First-principles data

Q: What does r2SCAN meta-GGA give for Pb6Zr15N10 (P-3m1)?
A: The cell volume (31 atoms) is 516.1 Å³.

Task: estimate the GGA-PBEsol result for SrSnSO6 (P312).
Answer: cell volume (Z = 1) 114.9 Å³